Computed values

| crystal | theory | shortest interatomic distance across the interface [Å] | interface dipole Δ [eV] |
|---|---|---|---|
| nickel monoboride (010) [Cmcm]/zinc fluoride (110) [P42/mnm] interface | r²SCAN+rVV10 | 2.07 | -0.143 |
| cesium(100) [Im-3m]/strontium sulfide (100) [Fm-3m] interface | r²SCAN+rVV10 | 3.56 | 0.171 |
| Pnma SrRuO3(010) on Cm InGa3N4(010) [wurtzite (11-20)] | r²SCAN+rVV10 | 1.97 | -0.03 |
| Ti2AlN(0001) [P63/mmc]/La4Ti3O12(01-12) [R-3] interface | r²SCAN+rVV10 | 1.96 | 3.53 |